Calculated properties

compound & symmetry & system & theory & remark & result \\
\hline
MgCd$_2$Te$_3$ & Cc, #9 & $\mathrm{Ni_{Mg}}$ defect & HSE06 & - & transition level above valence band (0/-1) 1.36 eV; transition level below conduction band (0/-1) 0.79 eV \\
BaMo$_4$O$_8$(PO$_4$)$_2$ & I$\bar{4}$2m, #121 & $\mathrm{Pr_{Ba}}$ defect & HSE06 & further charges may be stable; 4f levels left out & transition level above valence band (+1/0) 2.16 eV; transition level below conduction band (+1/0) 1.05 eV; transition level above valence band (0/-1) 2.84 eV; transition level below conduction band (0/-1) 0.37 eV \\
zinc-blende InP & - & $\mathrm{Na_{i}}$ defect & r2SCAN+rVV10 with HSE06 band edges & - & transition level above valence band (+1/0) 1.41 eV; transition level below conduction band (+1/0) 0.01 eV \\
Ba$_2$P$_2$Se$_6$ & P2$_1$/c, #14 & $\mathrm{v_{P}}$ defect & HSE06 & - & transition level above valence band (+1/-1) 1.76 eV; transition level below conduction band (+1/-1) 1.37 eV \\